Computed values

tetragonal Rh5 W4 Zn1(101) (P4/mmm, No. 123), 8.2-Å-thick slab by r²SCAN+SOC -> mean density of states in a window of roughly ±0.2 eV centred on EF 0.712 states/eV per atom
orthorhombic La1 Pd1 Si1 Zn2 (Imm2, No. 44) by PBEsol -> mean density of states in a window of roughly ±0.2 eV centred on EF 0.529 states/eV per atom, VRH shear modulus G 36.57 GPa, VRH Young's modulus 98.10 GPa, ħω_p (directional average) 4.697 eV, orientationally averaged ρλ figure of merit 14.04 10⁻¹⁶ Ω m², VRH Poisson's ratio 0.341
orthorhombic In2 Y2 Zr1 (Immm, No. 71) by r2SCAN -> mean density of states in a window of roughly ±0.2 eV centred on EF 1.035 states/eV per atom, ħω_p (directional average) 2.880 eV, orientationally averaged ρλ figure of merit 19.55 10⁻¹⁶ Ω m²
La6Al2O (Fm-3m), -0.75% uniaxial strain along [110] by r2SCAN -> mean density of states in a window of roughly ±0.2 eV centred on EF 0.909 states/eV per atom, elastic strain energy 0.329 meV/atom, σ_uniaxial (tensile > 0) -0.499 GPa
Ca2GaAl2 (C2/m), (010) surface, 6.7 Å film by LDA -> mean density of states in a window of roughly ±0.2 eV centred on EF 0.501 states/eV per atom
3R-NbS2 (R3m) by GAM -> mean density of states in a window of roughly ±0.2 eV centred on EF 0.969 states/eV per atom, average vF 2.082 10⁵ m/s
Ta2Zr2Ru (I4/mmm), on the lattice of Ta2Nb2Ru by LDA -> mean density of states in a window of roughly ±0.2 eV centred on EF 0.921 states/eV per atom
orthorhombic Fe3 Ni1 (Immm, No. 71) by mBEEF -> mean density of states in a window of roughly ±0.2 eV centred on EF 0.768 states/eV per atom, average vF 3.419 10⁵ m/s, spin polarization ratio near the Fermi energy -63.72 %, max. atomic spin moment ms 2.805 μ_B